Simulation summary

Holes in GaSiTe (space group R-3m, #166) was studied in r²SCAN + SOC (remark: The undoped crystal's own electrons and holes change the coefficient by 10 μV/K or more up to 10¹⁸ per cm³ at 900 K, and the second set's often at heavier doping and lower temperature too. Those values hang on the gap, and on giving electrons and holes the same relaxation time. r2SCAN usually makes a gap too narrow. HSE06 gives these bands a gap of 1.08 eV), where its thermoelectric power (TEP) at 900 K with doping of 1e+18 per cubic centimetre equals 277 μV/K, its thermoelectric power (TEP) at 900 K with doping of 1e+19 per cubic centimetre equals 315 μV/K and its thermoelectric power (TEP) at 900 K with doping of 1e+20 per cubic centimetre equals 145 μV/K.
Electrons in Ba2Ca2Bi2Se (space group I4/mmm) was studied in HSE06 + SOC, where its thermoelectric power (TEP) at 900 K with doping of 1e+18 per cubic centimetre equals -50 μV/K, its thermoelectric power (TEP) at 900 K with doping of 1e+19 per cubic centimetre equals -263 μV/K and its thermoelectric power (TEP) at 900 K with doping of 1e+20 per cubic centimetre equals -147 μV/K.
Within HSE06 + SOC, holes in Sr2ZnP2 (space group Cmc21, #36) is found to have a thermoelectric power (TEP) at 900 K with doping of 1e+18 per cubic centimetre of 627 μV/K, a thermoelectric power (TEP) at 900 K with doping of 1e+19 per cubic centimetre of 430 μV/K, a thermoelectric power (TEP) at 900 K with doping of 1e+20 per cubic centimetre of 247 μV/K and a thermoelectric power (TEP) at 900 K with doping of 1e+21 per cubic centimetre of 108 μV/K.
Electrons in terlinguaite (Hg2OCl) was studied in r²SCAN + SOC, where its thermoelectric power (TEP) at 900 K with doping of 1e+18 per cubic centimetre equals -724 μV/K, its thermoelectric power (TEP) at 900 K with doping of 1e+19 per cubic centimetre equals -526 μV/K, its thermoelectric power (TEP) at 900 K with doping of 1e+20 per cubic centimetre equals -328 μV/K and its thermoelectric power (TEP) at 900 K with doping of 1e+21 per cubic centimetre equals -134 μV/K.
Holes in CdBeTe2 (space group Cm, #8) was studied in HSE06 + SOC, where its thermoelectric power (TEP) at 900 K with doping of 1e+18 per cubic centimetre equals 576 μV/K, its thermoelectric power (TEP) at 900 K with doping of 1e+19 per cubic centimetre equals 380 μV/K, its thermoelectric power (TEP) at 900 K with doping of 1e+20 per cubic centimetre equals 207 μV/K and its thermoelectric power (TEP) at 900 K with doping of 1e+21 per cubic centimetre equals 85 μV/K.
Within HSE06 + SOC, electrons in LiNb3O8 (space group P21/c, #14) is found to have a thermoelectric power (TEP) at 900 K with doping of 1e+18 per cubic centimetre of -800 μV/K, a thermoelectric power (TEP) at 900 K with doping of 1e+19 per cubic centimetre of -601 μV/K, a thermoelectric power (TEP) at 900 K with doping of 1e+20 per cubic centimetre of -403 μV/K and a thermoelectric power (TEP) at 900 K with doping of 1e+21 per cubic centimetre of -206 μV/K.
Within r²SCAN + SOC, electrons in LaHBr2 (space group P63/mmc, #194) (remark: The electrons are so heavy that they may hop rather than move in bands, which the calculation assumes) is found to have a thermoelectric power (TEP) at 900 K with doping of 1e+18 per cubic centimetre of -922 μV/K, a thermoelectric power (TEP) at 900 K with doping of 1e+19 per cubic centimetre of -723 μV/K, a thermoelectric power (TEP) at 900 K with doping of 1e+20 per cubic centimetre of -525 μV/K and a thermoelectric power (TEP) at 900 K with doping of 1e+21 per cubic centimetre of -328 μV/K.
Electrons in Na3B3O4(OH)4 (space group Cc, #9) was studied in HSE06 + SOC, where its thermoelectric power (TEP) at 900 K with doping of 1e+18 per cubic centimetre equals -560 μV/K, its thermoelectric power (TEP) at 900 K with doping of 1e+19 per cubic centimetre equals -363 μV/K and its thermoelectric power (TEP) at 900 K with doping of 1e+20 per cubic centimetre equals -177 μV/K.
Within r²SCAN + SOC, holes in ordered In0.5Al0.5Te (space group I4/mcm, #140) (remark: The undoped crystal's own electrons and holes change the coefficient by 10 μV/K or more up to 10¹⁹ per cm³ at 300 K, up to 10¹⁹ at 600 K and up to 10²⁰ at 900 K, and the second set's often at heavier doping and lower temperature too. Those values hang on the gap, and on giving electrons and holes the same relaxation time. r2SCAN usually makes a gap too narrow. HSE06 gives these bands a gap of 0.18 eV) is found to have a thermoelectric power (TEP) at 900 K with doping of 1e+18 per cubic centimetre of 17 μV/K, a thermoelectric power (TEP) at 900 K with doping of 1e+19 per cubic centimetre of 41 μV/K, a thermoelectric power (TEP) at 900 K with doping of 1e+20 per cubic centimetre of 140 μV/K and a thermoelectric power (TEP) at 900 K with doping of 1e+21 per cubic centimetre of 50 μV/K.
Electrons in BaCuScTe3 (space group Cmcm, #63) was studied in r²SCAN + SOC (remark: The undoped crystal's own electrons and holes change the coefficient by 10 μV/K or more up to 10¹⁸ per cm³ at 300 K, up to 10¹⁹ at 600 K and up to 10²⁰ at 900 K, and the second set's often at heavier doping and lower temperature too. Those values, of which some even have their sign reversed, hang on the gap, and on giving electrons and holes the same relaxation time. r2SCAN usually makes a gap too narrow. HSE06 gives these bands a gap of 0.60 eV), where its thermoelectric power (TEP) at 900 K with doping of 1e+18 per cubic centimetre equals 27 μV/K, its thermoelectric power (TEP) at 900 K with doping of 1e+19 per cubic centimetre equals -80 μV/K, its thermoelectric power (TEP) at 900 K with doping of 1e+20 per cubic centimetre equals -203 μV/K and its thermoelectric power (TEP) at 900 K with doping of 1e+21 per cubic centimetre equals -80 μV/K.
Holes in NaI·2H2O (space group P-1, #2) was studied in r²SCAN + SOC, where its thermoelectric power (TEP) at 900 K with doping of 1e+18 per cubic centimetre equals 794 μV/K, its thermoelectric power (TEP) at 900 K with doping of 1e+19 per cubic centimetre equals 596 μV/K, its thermoelectric power (TEP) at 900 K with doping of 1e+20 per cubic centimetre equals 397 μV/K and its thermoelectric power (TEP) at 900 K with doping of 1e+21 per cubic centimetre equals 194 μV/K.
Electrons in MgSO4·5H2O (space group P-1) was studied in HSE06 + SOC, where its thermoelectric power (TEP) at 900 K with doping of 1e+18 per cubic centimetre equals -551 μV/K, its thermoelectric power (TEP) at 900 K with doping of 1e+19 per cubic centimetre equals -354 μV/K and its thermoelectric power (TEP) at 900 K with doping of 1e+20 per cubic centimetre equals -170 μV/K.
Within r²SCAN + SOC, electrons in CaCu2P2 (space group I4/mmm, #139) (remark: The undoped crystal's own electrons and holes change the coefficient by 10 μV/K or more up to 10²¹ per cm³ at 300 K, up to 10²¹ at 600 K and up to 10²¹ at 900 K, and the second set's often at heavier doping and lower temperature too. Those values hang on the overlap, and on giving electrons and holes the same relaxation time. r2SCAN can close a real gap) is found to have a thermoelectric power (TEP) at 900 K with doping of 1e+18 per cubic centimetre of -25 μV/K, a thermoelectric power (TEP) at 900 K with doping of 1e+19 per cubic centimetre of -25 μV/K, a thermoelectric power (TEP) at 900 K with doping of 1e+20 per cubic centimetre of -26 μV/K and a thermoelectric power (TEP) at 900 K with doping of 1e+21 per cubic centimetre of -38 μV/K.
Within HSE06 + SOC, electrons in Mo2SeS3 (space group P3m1) is found to have a thermoelectric power (TEP) at 900 K with doping of 1e+18 per cubic centimetre of -649 μV/K, a thermoelectric power (TEP) at 900 K with doping of 1e+19 per cubic centimetre of -461 μV/K, a thermoelectric power (TEP) at 900 K with doping of 1e+20 per cubic centimetre of -268 μV/K and a thermoelectric power (TEP) at 900 K with doping of 1e+21 per cubic centimetre of -121 μV/K.
Within HSE06 + SOC, holes in Ba(OH)2·H2O (space group Pmc21) is found to have a thermoelectric power (TEP) at 900 K with doping of 1e+18 per cubic centimetre of 867 μV/K, a thermoelectric power (TEP) at 900 K with doping of 1e+19 per cubic centimetre of 668 μV/K, a thermoelectric power (TEP) at 900 K with doping of 1e+20 per cubic centimetre of 470 μV/K and a thermoelectric power (TEP) at 900 K with doping of 1e+21 per cubic centimetre of 272 μV/K.
Electrons in Mg6Sn2Si (space group Immm, #71) was studied in HSE06 + SOC, where its thermoelectric power (TEP) at 900 K with doping of 1e+18 per cubic centimetre equals -123 μV/K, its thermoelectric power (TEP) at 900 K with doping of 1e+19 per cubic centimetre equals -196 μV/K, its thermoelectric power (TEP) at 900 K with doping of 1e+20 per cubic centimetre equals -265 μV/K and its thermoelectric power (TEP) at 900 K with doping of 1e+21 per cubic centimetre equals -106 μV/K.
Electrons in BaLa2In2S7 (space group Pbam, #55) was studied in r²SCAN + SOC, where its thermoelectric power (TEP) at 900 K with doping of 1e+18 per cubic centimetre equals -498 μV/K, its thermoelectric power (TEP) at 900 K with doping of 1e+19 per cubic centimetre equals -305 μV/K and its thermoelectric power (TEP) at 900 K with doping of 1e+20 per cubic centimetre equals -149 μV/K.
Electrons in Zn2BeO3 (space group Imm2, #44) was studied in r²SCAN + SOC, where its thermoelectric power (TEP) at 900 K with doping of 1e+18 per cubic centimetre equals -490 μV/K, its thermoelectric power (TEP) at 900 K with doping of 1e+19 per cubic centimetre equals -295 μV/K and its thermoelectric power (TEP) at 900 K with doping of 1e+20 per cubic centimetre equals -124 μV/K.
Electrons in Rb2NiF6 (space group Fm-3m) was studied in r²SCAN+U + SOC (remark: The electrons are so heavy that they may hop rather than move in bands, which the calculation assumes), where its thermoelectric power (TEP) at 900 K with doping of 1e+18 per cubic centimetre equals -832 μV/K, its thermoelectric power (TEP) at 900 K with doping of 1e+19 per cubic centimetre equals -634 μV/K, its thermoelectric power (TEP) at 900 K with doping of 1e+20 per cubic centimetre equals -436 μV/K and its thermoelectric power (TEP) at 900 K with doping of 1e+21 per cubic centimetre equals -236 μV/K.
Within HSE06 + SOC, electrons in Sn5Se7 (space group C2/m, #12) is found to have a thermoelectric power (TEP) at 900 K with doping of 1e+21 per cubic centimetre of -24 μV/K.
Within r²SCAN + SOC, electrons in TiSi2O6 (space group C2/c, #15) (remark: The electrons are so heavy that they may hop rather than move in bands, which the calculation assumes) is found to have a thermoelectric power (TEP) at 900 K with doping of 1e+18 per cubic centimetre of -859 μV/K, a thermoelectric power (TEP) at 900 K with doping of 1e+19 per cubic centimetre of -661 μV/K, a thermoelectric power (TEP) at 900 K with doping of 1e+20 per cubic centimetre of -462 μV/K and a thermoelectric power (TEP) at 900 K with doping of 1e+21 per cubic centimetre of -264 μV/K.
Within HSE06 + SOC, electrons in CsLi(NH2)2 (space group P6222, #180) is found to have a thermoelectric power (TEP) at 900 K with doping of 1e+18 per cubic centimetre of -538 μV/K, a thermoelectric power (TEP) at 900 K with doping of 1e+19 per cubic centimetre of -341 μV/K and a thermoelectric power (TEP) at 900 K with doping of 1e+20 per cubic centimetre of -159 μV/K.
Within HSE06 + SOC, electrons in SrZr2F10 (space group C2/c, #15) is found to have a thermoelectric power (TEP) at 900 K with doping of 1e+18 per cubic centimetre of -771 μV/K, a thermoelectric power (TEP) at 900 K with doping of 1e+19 per cubic centimetre of -572 μV/K, a thermoelectric power (TEP) at 900 K with doping of 1e+20 per cubic centimetre of -374 μV/K and a thermoelectric power (TEP) at 900 K with doping of 1e+21 per cubic centimetre of -177 μV/K.
Within r²SCAN + SOC, electrons in Cs2Li2GeO4 (space group P-1) is found to have a thermoelectric power (TEP) at 900 K with doping of 1e+18 per cubic centimetre of -529 μV/K, a thermoelectric power (TEP) at 900 K with doping of 1e+19 per cubic centimetre of -332 μV/K and a thermoelectric power (TEP) at 900 K with doping of 1e+20 per cubic centimetre of -152 μV/K.
Holes in hexagonal antiperovskite Ba3SbN (space group P63/mmc, #194) was studied in r²SCAN + SOC (remark: The undoped crystal's own electrons and holes change the coefficient by 10 μV/K or more up to 10¹⁸ per cm³ at 900 K, and the second set's often at heavier doping and lower temperature too. Those values hang on the gap, and on giving electrons and holes the same relaxation time. r2SCAN usually makes a gap too narrow. HSE06 gives these bands a gap of 1.30 eV), where its thermoelectric power (TEP) at 900 K with doping of 1e+18 per cubic centimetre equals 537 μV/K, its thermoelectric power (TEP) at 900 K with doping of 1e+19 per cubic centimetre equals 363 μV/K, its thermoelectric power (TEP) at 900 K with doping of 1e+20 per cubic centimetre equals 198 μV/K and its thermoelectric power (TEP) at 900 K with doping of 1e+21 per cubic centimetre equals 106 μV/K.
Within r²SCAN + SOC, electrons in Cu6TaVS8 (space group P-4m2) (remark: The undoped crystal's own electrons and holes change the coefficient by 10 μV/K or more up to 10¹⁸ per cm³ at 900 K, and the second set's often at heavier doping and lower temperature too. Those values hang on the gap, and on giving electrons and holes the same relaxation time. r2SCAN usually makes a gap too narrow. HSE06 gives these bands a gap of 2.14 eV) is found to have a thermoelectric power (TEP) at 900 K with doping of 1e+18 per cubic centimetre of -580 μV/K, a thermoelectric power (TEP) at 900 K with doping of 1e+19 per cubic centimetre of -564 μV/K, a thermoelectric power (TEP) at 900 K with doping of 1e+20 per cubic centimetre of -368 μV/K and a thermoelectric power (TEP) at 900 K with doping of 1e+21 per cubic centimetre of -175 μV/K.
Holes in Na2LiAlH6 (space group Fm-3m) was studied in HSE06 + SOC, where its thermoelectric power (TEP) at 900 K with doping of 1e+18 per cubic centimetre equals 702 μV/K, its thermoelectric power (TEP) at 900 K with doping of 1e+19 per cubic centimetre equals 504 μV/K, its thermoelectric power (TEP) at 900 K with doping of 1e+20 per cubic centimetre equals 309 μV/K and its thermoelectric power (TEP) at 900 K with doping of 1e+21 per cubic centimetre equals 135 μV/K.
Electrons in YAlTiO5 (space group Pbam, #55) was studied in HSE06 + SOC, where its thermoelectric power (TEP) at 900 K with doping of 1e+18 per cubic centimetre equals -703 μV/K, its thermoelectric power (TEP) at 900 K with doping of 1e+19 per cubic centimetre equals -505 μV/K, its thermoelectric power (TEP) at 900 K with doping of 1e+20 per cubic centimetre equals -309 μV/K and its thermoelectric power (TEP) at 900 K with doping of 1e+21 per cubic centimetre equals -130 μV/K.
Holes in ε-Bi2O3 (space group Pccn, #56) was studied in HSE06 + SOC, where its thermoelectric power (TEP) at 900 K with doping of 1e+18 per cubic centimetre equals 728 μV/K, its thermoelectric power (TEP) at 900 K with doping of 1e+19 per cubic centimetre equals 530 μV/K, its thermoelectric power (TEP) at 900 K with doping of 1e+20 per cubic centimetre equals 336 μV/K and its thermoelectric power (TEP) at 900 K with doping of 1e+21 per cubic centimetre equals 164 μV/K.
Within HSE06 + SOC, holes in Zn3BeTe4 (space group P-43m, #215) is found to have a thermoelectric power (TEP) at 900 K with doping of 1e+18 per cubic centimetre of 610 μV/K, a thermoelectric power (TEP) at 900 K with doping of 1e+19 per cubic centimetre of 412 μV/K, a thermoelectric power (TEP) at 900 K with doping of 1e+20 per cubic centimetre of 223 μV/K and a thermoelectric power (TEP) at 900 K with doping of 1e+21 per cubic centimetre of 85 μV/K.
Within HSE06 + SOC, electrons in Cu3PO4 (space group P-3m1, #164) is found to have a thermoelectric power (TEP) at 900 K with doping of 1e+18 per cubic centimetre of -663 μV/K, a thermoelectric power (TEP) at 900 K with doping of 1e+19 per cubic centimetre of -465 μV/K, a thermoelectric power (TEP) at 900 K with doping of 1e+20 per cubic centimetre of -268 μV/K and a thermoelectric power (TEP) at 900 K with doping of 1e+21 per cubic centimetre of -85 μV/K.
Electrons in TbMoO4Cl (space group C2/m) was studied in r²SCAN + SOC, where its thermoelectric power (TEP) at 900 K with doping of 1e+18 per cubic centimetre equals -687 μV/K, its thermoelectric power (TEP) at 900 K with doping of 1e+19 per cubic centimetre equals -489 μV/K, its thermoelectric power (TEP) at 900 K with doping of 1e+20 per cubic centimetre equals -293 μV/K and its thermoelectric power (TEP) at 900 K with doping of 1e+21 per cubic centimetre equals -119 μV/K.